DFT results

CuSrO₆I [P312], uniaxial strain ∥ [11̄00]: +0.75% | HISS | lowest zone-center optical phonon frequency (negative if imaginary) 126.2 cm^-1
Sr2MgLi [P4mm] | HSE06 | lowest zone-center optical phonon frequency (negative if imaginary) 59.75 cm^-1